Simulation summary

compound; symmetry; functional; magnetic moment per atom [μB/atom]
Gd4UN5; I4/m; r²SCAN; 0.0